First-principles data

CsV2SbO8 (P-3) by HSE06 => calculated energy band gap 4.46 eV
Mg2Zn2SnPbO8 (C2/m) by HSE12 => calculated energy band gap 3.46 eV
BiSb7 (Pm) by r2SCAN+rVV10 => calculated energy band gap 0.00 eV
sinoite (Si2ON2) by HSE06+D3 => calculated energy band gap 6.78 eV
CaIn2F8 (P21/c) by HSE06 => calculated energy band gap 6.52 eV
PrAgZnAs2 (P3m1) by HSE06 (remark: 4f levels left out) => calculated energy band gap 0.54 eV
B2NP (Pmn21) by r2SCAN0 => calculated energy band gap 2.09 eV
Hf3Zr6O (Cmc21) by r2SCAN => calculated energy band gap 0.00 eV
NaAgTcF6 (P-31c) by HSE06 => calculated energy band gap 4.03 eV
CsRb2GeF7 (P4/mbm) by HSE06 => calculated energy band gap 6.75 eV
Cu2CdGeS3Se (Cm) by HSE03 => calculated energy band gap 1.27 eV
C30H44P2PtS2 (P-1) by HSE06 => calculated energy band gap 3.61 eV
WO3 (P-421m) by HSE06 => calculated energy band gap 2.50 eV; vs lab value: WO3 (γ, monoclinic I): band gap = 2.6 eV (298 K)
PtCu3 (C2/m), same cell size and shape as PtAu3 by LDA => calculated energy band gap 0.00 eV; vs lab value: unstrained PtCu3 (disordered fcc (A1), Fm-3m): band gap = 0 eV (metallic, no gap)
Ta2FeNiSn2 (I-42d) by HSE06 => calculated energy band gap 0.79 eV
MgMn2Fe2(PO4)4 (P1) by r2SCAN+U => calculated energy band gap 0.34 eV
Na2ZnO2 (I4/mmm) by DD-r2SCANH => calculated energy band gap 4.60 eV
BaCuSi2P3 (P21/m) by HSE06 => calculated energy band gap 1.13 eV
TlP2 (P21/c) by HSE06 => calculated energy band gap 0.50 eV
CaLa2C6 (P21/c) by HSE06 => calculated energy band gap 2.21 eV
ordered Sn0.5Si0.375Ge0.125 (P3m1), -1.5% biaxial strain parallel to (0001) by BEEF-vdW => calculated energy band gap 0.22 eV
Cd2(PO4)(OH) (P-1) by HSE06 => calculated energy band gap 4.07 eV
Li3CeY2S6 (C2/m) by r2SCAN => calculated energy band gap 0.61 eV
BaTa2Se2S4 (Cm), under 1 GPa by r2SCAN0 => calculated energy band gap 2.57 eV
B19 NbPt by revTPSS => calculated energy band gap 0.00 eV; vs lab value: NbPt (phase not stated): band gap = 0 eV (a metal, no gap)
Sr3EuZr4O12 (Pm) by HSE06 => calculated energy band gap 1.96 eV
CaZnSi2N4 (I-4) by HSE12s => calculated energy band gap 4.31 eV
V2W9Sn (I4/mmm) by r2SCAN => calculated energy band gap 0.00 eV
CsRbPdH4 (I-4m2) by AM05 => calculated energy band gap 2.56 eV
ZnRh2Se4 (Fd-3m) by HSE06 => calculated energy band gap 1.33 eV
InAlO3 (P63/mmc) by r2SCAN => calculated energy band gap 3.04 eV
K2CeUTe4 (P2/m) by HSE06 => calculated energy band gap 1.09 eV